First-principles data

Calculations on the calcium protactinium sulfide Ca₂PaS₄ (space group Pbam) with r2SCAN yield a cell volume of 349.0 Å³ and a number of formula units Z of 2.